DFT results

- Cu3VTe3Se [R3m]: r²SCAN ε(0) 10.2
- KBiMgF6 [P-31c]: r²SCAN energy above the convex hull 101 meV per atom, E_coh per atom 4.18 eV/atom, ρ 4.14 g/cc, DFT+SOC formation energy -2.987 eV/atom